{"compound": "non-crystalline Si₀.₈₁Na₀.₁₄Ti₀.₀₅Ox", "method": "r²SCAN+rVV10", "remark": "a learned potential made the glass", "material density [g/cc]": 2.315, "tensile modulus [GPa]": 58.1, "average number of nearest neighbors per cation": 4.18, "average bond distance [Å]": 1.777, "E_form [eV per atom]": -2.93}
{"compound": "DyMo2SbO9", "space_group": "C2/c", "method": "r2SCAN", "per-atom electron population of the occupied Dy(5d) states": 1.1, "centroid of the occupied Dy 5d PDOS (E_VBM = 0) [eV]": -3.46, "per-atom electron population of the occupied Mo(4d) states": 3.4, "centroid of the occupied Mo 4d PDOS (E_VBM = 0) [eV]": -4.28, "per-atom electron population of the occupied Sb(5s) states": 1.5, "centroid of the occupied Sb 5s PDOS (E_VBM = 0) [eV]": -5.60}
{"compound": "NaMg₄V₃O₁₂", "space_group": "I4̄2d, #122", "method": "r2SCAN", "total (electronic + ionic) dielectric constant": 9}
{"compound": "TlNpSnCl6", "space_group": "P-31c", "method": "r²SCAN+rVV10", "electron DOS effective mass [m_e]": 16, "effective density of states in the conduction band at 300 K [cm⁻³]": 1.6e+21, "spacing of the two lowest conduction bands in the spin channel of the CBM [eV]": 0.00, "hole density-of-states effective mass [m_e]": 16, "effective density of states at the valence band edge at 300 K [cm⁻³]": 1.6e+21, "energy separation to the next valence band of the same spin [eV]": 0.00}
{"compound": "SrMnO₂I", "space_group": "Cmcm, #63", "method": "r²SCAN+U", "cell volume per atom [Å³ per atom]": 22}
{"compound": "Tl₂TcI₂Cl₄", "space_group": "C2/m, #12", "method": "r²SCAN+rVV10", "formation energy relative to the convex hull [meV/atom]": 6, "cohesive energy of the solid [eV per atom]": 3.13, "D_calc [g/cc]": 5.59, "E_form (SOC) [eV per atom]": -0.924}
{"compound": "CaHf₅Pd", "space_group": "P2₁/m, #11", "method": "r2SCAN", "E_f [eV per atom]": -0.2}
{"compound": "RbTlAgF6", "space_group": "C2", "method": "r2SCAN", "Js [T]": 0.065}